Simulation summary

[r2SCAN meta-GGA] CuHf₂Ge₂ [P4/mbm]: minimum Grüneisen parameter of zone-center modes above 50 cm⁻¹ = 1.29, Grüneisen parameter γ of the highest Γ-point mode = 1.49, frequency shift per unit pressure of the highest Gamma-point phonon = 3.09 cm⁻¹ per GPa, maximum phonon frequency ω_max at the Gamma point (no NAC) = 291 cm⁻¹, dω/dP of the highest Raman-active mode = 3.09 cm⁻¹ per GPa, hydrostatic bulk modulus = 141 GPa